First-principles data

MEAM (force field) run on intermetallic Co₄Ni (space group Immm), -1.2% isotropic strain within the (100) plane finished: V/N = 10.9 Å3/atom
r2SCAN+rVV10 run on Ba₄BiSbAt₂ (space group P2/m) finished: electric field gradient V_zz at Bi = 11.1 ×10²¹ V/m², Bi-site field-gradient asymmetry parameter = 0.07, magnitude of the Bi quadrupole coupling constant = 113 MHz, highest NQR transition frequency for Bi = 18.8 MHz, electric field gradient V_zz at Sb = 4.82 ×10²¹ V/m², Sb-site field-gradient asymmetry parameter = 0.07
DFT-r2SCAN run on Ba2RhPd3As4 (space group P-4m2) finished: n(As 4s) per atom summed over filled states = 1.7, occupied As 4s band center relative to the Fermi level = -11.22 eV, n(As 4p) per atom summed over filled states = 3.8, occupied As 4p band center relative to the Fermi level = -3.48 eV
DFT-r2SCAN run on GaTaO₄ (gallium tantalum oxide) (space group Pna2₁), for T = 300 K finished: cubic force at classical thermal amplitudes (% of harmonic) = 14, four-phonon scattering as a percentage of all scattering of heat-carrying phonons = 6, Wigner coherence term as a percentage of total κ_L = 14
DFT-HSE06 run on amorphous Ga₂O₃, Ag interstitial defect, site-to-site average (remark: this method missed its lab check; a learned potential made the glass; often inside a band) finished: vertical charge transition level above the VBM, charge +1 to +2 = -0.45 eV, vertical trap depth below the conduction band edge for q = +1 → +2 = 4.21 eV
DFT-PBEsol run on Rh2SiSb (space group P21/m), (102) surface finished: surface energy per unit area = 1.49 J/m^2
DFT-HSE06 run on CsAgMoBr₆ (cesium silver molybdenum bromide) (space group C2) finished: max. abs. magnetic moment per Mo atom (within atomic spheres) = 2.13 μ_B, max. abs. magnetic moment per Ag atom (within atomic spheres) = 0.29 μ_B, max. abs. magnetic moment per Br atom (within atomic spheres) = 0.12 μ_B
r2SCAN-L run on intermetallic Sc₄AuNi₂Zn (space group R3̄m) finished: average DOS within approximately ±0.2 eV of the Fermi level = 0.758 states/eV per atom
DFT-r2SCAN run on NpSi₃ (neptunium silicide) (space group Pm3̄m) finished: electronic DOS at the Fermi energy = 0.48 per eV per atom
DFT-r2SCAN run on intermetallic Ca₃ScRh₈ (space group R3m) finished: bulk modulus B_0 = 149 GPa
DFT-r2SCAN run on intermetallic Mn₅Fe (space group Cmmm) finished: logarithmic derivative of the magnetic moment with respect to volume = 0.83, K = 81.7 GPa
DFT-r2SCAN run on LaCuOS (space group P4/nmm) finished: heat of formation = -2.28 eV atom⁻¹